Computed values

orthorhombic As2Mo [#36] by GGA-PBEsol => S-wave velocity of the polycrystalline material 3.589 km s⁻¹, θ_D from the mean sound velocity 462.9 K
orthorhombic AlAsBN [#25] by HSE06 => S-wave velocity of the polycrystalline material 3.963 km s⁻¹, θ_D from the mean sound velocity 574.0 K
orthorhombic Co2Si2TiZr [#74] by SevenNet-0 (machine-learned potential) => S-wave velocity of the polycrystalline material 2.568 km s⁻¹, θ_D from the mean sound velocity 355.6 K
triclinic Br2ClI3KRbZr [#1] by GGA-PBEsol => S-wave velocity of the polycrystalline material 1.061 km s⁻¹, θ_D from the mean sound velocity 106.4 K
cubic C4Ta3V [#221] by PET-MAD-S 1.6 (machine-learned potential) => S-wave velocity of the polycrystalline material 3.495 km s⁻¹, θ_D from the mean sound velocity 524.9 K
monoclinic Al2Cu3O6Sc [#12] by GGA-PBEsol => S-wave velocity of the polycrystalline material 3.685 km s⁻¹, θ_D from the mean sound velocity 556.5 K
cubic Cd4Se3Te [#215] by PET-OMAD-S (machine-learned potential) => S-wave velocity of the polycrystalline material 1.577 km s⁻¹, θ_D from the mean sound velocity 171.0 K
tetragonal Ni3Pd [#139] by HSE06 => S-wave velocity of the polycrystalline material 2.521 km s⁻¹, θ_D from the mean sound velocity 363.3 K
TaGeAs [P3212] by PET-OMat-S (machine-learned potential) => S-wave velocity of the polycrystalline material 2.477 km s⁻¹, θ_D from the mean sound velocity 321.9 K
tetragonal Mn3Nb2Ti [#123] by GGA-PBEsol => S-wave velocity of the polycrystalline material 3.284 km s⁻¹, θ_D from the mean sound velocity 460.3 K
triclinic BrCl5CsLiTe [#1] by GGA-PBEsol => S-wave velocity of the polycrystalline material 1.211 km s⁻¹, θ_D from the mean sound velocity 126.1 K
monoclinic Br2ClCs3I3K3 [#8] by GGA-PBEsol => S-wave velocity of the polycrystalline material 1.311 km s⁻¹, θ_D from the mean sound velocity 123.7 K